{"formula": "SnSe(100) [Pnma]/tetragonal BaTiO3(210)", "xc": "r2SCAN+rVV10 with HSE06 band edges", "valence offset (film less substrate) [eV]": 2.67, "conduction offset (film less substrate) [eV]": 0.36}